Computed values

At the r²SCAN+rVV10 with HSE06 band edges level, CaO (100) with a NbP (001) overlayer (remark: this method failed a lab check: a barrier's change between two metals on one substrate) shows a Schottky barrier height for electrons of 1.62 eV and a Schottky barrier height for holes of 3.69 eV.
At the r²SCAN with HSE06 band edges level, a Hf₂Pd contact on diamond (110) (remark: this method failed its lab check) shows a Schottky barrier height for electrons of 4.37 eV and a Schottky barrier height for holes of 0.93 eV.
According to r²SCAN+rVV10 with HSE06 band edges, CdO (100) with an Ir (111) overlayer, lattice match 2 (remark: this method failed a lab check: a barrier's change between two metals on one substrate) has a Schottky barrier height for electrons of -0.779 eV and a Schottky barrier height for holes of 1.66 eV.
At the r²SCAN+rVV10 with HSE06 band edges level, hexagonal CuAlO₂ (101̄0) with a ZrRh₃ (100) overlayer (remark: this method failed a lab check: a barrier's change between two metals on one substrate) shows a Schottky barrier height for electrons of 1.75 eV and a Schottky barrier height for holes of 1.75 eV.
According to r²SCAN+rVV10 with HSE06 band edges, SrO₂ (001) with a Pt (100) overlayer (remark: this method failed a lab check: a barrier's change between two metals on one substrate) has a Schottky barrier height for electrons of 3.02 eV and a Schottky barrier height for holes of 1.69 eV.
According to r²SCAN+rVV10 with HSE06 band edges, Fd-3m LaNi2(110) on F-43m InAs(110) (remark: this method failed a lab check: a barrier's change between two metals on one substrate) has a Schottky barrier height for electrons of -0.20 eV and a Schottky barrier height for holes of 0.49 eV.
At the r²SCAN+rVV10 with HSE06 band edges level, the interface between Ni (001) and AlF₃ (101̄0) (rhombohedral trifluoride type) shows a Schottky barrier height for electrons of 2.54 eV.
According to r²SCAN with HSE06 band edges, a WC contact on ZnO (0001) (remark: this method failed its lab check) has a Schottky barrier height for electrons of -0.82 eV and a Schottky barrier height for holes of 3.32 eV.
At the DFT-r2SCAN level, NiSi(001)/Si(001) interface with La substituted for Ni (at a coverage of 1.12 × 10¹⁴ atoms cm⁻²) (remark: another sort of site lies lower; an idealized interface; this method failed its lab check) shows a Schottky barrier height for electrons of 0.45 eV and a Schottky barrier height for holes of 0.33 eV.
At the r²SCAN with HSE06 band edges level, a V₃B₂ contact on β-Ga₂O₃ (001) (remark: this method failed its lab check) shows a Schottky barrier height for electrons of 0.03 eV and a Schottky barrier height for holes of 4.16 eV.
At the r²SCAN with HSE06 band edges level, a TaB contact on InAlP₂ (001) (remark: this method failed its lab check) shows a Schottky barrier height for electrons of 1.24 eV and a Schottky barrier height for holes of 1.00 eV.
According to r²SCAN with HSE06 band edges, a NbAu₂ contact on 3C-SiC (110) (remark: this method failed its lab check) has a Schottky barrier height for electrons of 0.40 eV and a Schottky barrier height for holes of 1.82 eV.